First-principles data

| Compound | Theory | Unit cell volume [Å³] | Number of formula units Z |
|---|---|---|---|
| rocksalt HfC | PET-MAD-S 1.6 (machine-learned potential) | 100.0 | 4 |